DFT results

crystal	space group	case	method	remark	result
HfN4Sc4	R-3m, #166	-	PBEsol+SOC	-	electron–phonon mass-enhancement parameter λ 0.34; share of the total EPC constant due to the three lowest-frequency phonon branches 9 %; Tc 0.16 K; superconducting critical temperature Tc (anisotropic calculation) 0.18 K; Tc^McMillan 0.18 K; Allen–Dynes Tc 0.18 K
Al4Si2Y3	P-62m, #189	-	DFT-r2SCAN	-	mean imaginary dielectric constant ε₂ due to interband transitions at wavelengths of 800 to 2500 nm 33
Au3BiCa2Ga4	P-4m2, #115	-	DFT-r2SCAN	-	zz component of the Ca electric-field-gradient tensor in its principal axis system 1.72 ×10²¹ V/m²; asymmetry parameter of the electric field gradient at Ca 0.30; unsigned quadrupole coupling constant (QCC) of Ca 1.70 MHz; position of the highest-frequency peak in the calcium NQR spectrum 0.360 MHz; zz component of the Bi electric-field-gradient tensor in its principal axis system -40.7 ×10²¹ V/m²; asymmetry parameter of the electric field gradient at Bi 0.00
Al6Am4O12Se	I-43m, #217	-	DFT-r2SCAN	-	V/N 17.4 Å^3/atom
zinc-blende GeSi	F-43m	Ru on Ge's site	r2SCAN with HSE06 band edges	further charges may be stable	FWHM at 300 K of the luminescence from hole capture by a centre of charge -1 0.26 eV
As2LaNi5	Immm, #71	-	DFT-r2SCAN	-	volume dependence of the magnetic moment, ∂ln m/∂ln V 4.80; bulk modulus −V(∂P/∂V) 141 GPa
MgS4Zn3	P-43m, #215	neutral vacant sulfur site (VS), in the sulfur-rich limit	DFT-r2SCAN	-	formation enthalpy 4.15 eV
AlIn2Sb3	I-4m2, #119	-	HSE06+SOC	-	intrinsic thermopower at 600 K -435 uV/K; intrinsic thermopower at 900 K -305 uV/K
MgMnSe2	P-4m2	+2% biaxial strain in the (001) plane	HSE12	-	harmonic mean of the directional hole effective masses 0.473 m0; maximum local spin moment 4.531 μ_B
ζ-Fe2N-type ditungsten carbide	-	temperature: 300 K	DFT-r2SCAN	-	frequency at 50% cumulative lattice thermal conductivity 90 cm⁻¹; frequency at 90% cumulative lattice thermal conductivity 169 cm⁻¹
In(001)/Bi4Ge3O12(100) junction	-	-	r2SCAN+rVV10	this method failed a lab check: work of separation	ideal work of separation 1.02 J/m2
Ca2LiOP	P4/mmm, #123	-	DFT-PBEsol	without LO-TO splitting	highest-frequency Γ mode without LO–TO splitting 480 cm⁻¹